First-principles data

Q: What does r2SCAN+rVV10 give for a NiAs(10-10)/LiPb(11-20) junction?
A: The separation work is 1.38 J/m², the shortest interfacial contact distance is 2.46 Å and the ΔΦ (NiAs relative to LiPb) is 1.22 eV.

Task: estimate the r2SCAN+rVV10 result for a LiZnP(110)/Ge(110) junction, fit 2.
Answer: separation work 1.42 J/m², shortest interfacial contact distance 2.42 Å and interface dipole barrier -1.02 eV

Q: What does r2SCAN+rVV10 give for a ZrN(100)/hexagonal CdSe(11-20) junction (remark: this method failed a lab check: work of separation)?
A: The separation work is 0.90 J/m².

Q: What does r2SCAN+rVV10 give for R-3m B(11-20) on P-4m2 InGaP2(100) [zincblende (110)]?
A: The separation work is 2.03 J/m², the shortest interfacial contact distance is 1.98 Å and the interface dipole barrier is -0.86 eV.

Task: estimate the r2SCAN+rVV10 result for a Mo(110)/TiC(100) junction, fit 2.
Answer: separation work 4.26 J/m², shortest interfacial contact distance 2.14 Å and ΔΦ (Mo relative to TiC) 0.0393 eV

Task: estimate the r2SCAN+rVV10 result for a Te2SO7(010)/tetragonal BaTiO3(100) junction.
Answer: separation work 0.227 J/m², shortest interfacial contact distance 2.23 Å and interface dipole barrier -0.941 eV

Q: What does r2SCAN+rVV10 give for a t-ZrO2(100)/SiC(110) [F-43m] junction?
A: The separation work is 2.33 J/m², the shortest interfacial contact distance is 1.71 Å and the interface dipole barrier is -3.17 eV.

Task: estimate the r2SCAN+rVV10 result for a Sb2Te3(0001)/Zr3GeO8(001) junction.
Answer: separation work 0.340 J/m², shortest interfacial contact distance 3.25 Å and interface dipole barrier -0.191 eV

Q: What does r2SCAN+rVV10 give for a Pr(0001)/CuAl(001) junction?
A: The separation work is 2.89 J/m², the shortest interfacial contact distance is 2.81 Å and the ΔΦ (Pr relative to CuAl) is -1.13 eV.

Q: What does r2SCAN+rVV10 give for a K2Se3(010)/Cs2TeCl6(100) junction, fit 3?
A: The separation work is 0.326 J/m², the shortest interfacial contact distance is 3.00 Å and the interface dipole barrier is 0.113 eV.

Q: What does r2SCAN+rVV10 give for Ir(111) on C(001) (diamond structure) (remark: this method failed its lab check)?
A: The ideal work of separation (W_sep) is 4.02 J/m², the work of adhesion (lesser of the work of separation and twice the metal surface energy) is 4.02 J/m² and the angle of contact is 68 degrees.

Q: What does r2SCAN+rVV10 give for the TiSi2(010) (C49 structure)–Pb(111) interface?
A: The ideal work of separation (W_sep) is 1.14 J/m², the work of adhesion (lesser of the work of separation and twice the metal surface energy) is 0.93 J/m², the angle of contact is 0 degrees and the interfacial separation is 2.33 Å.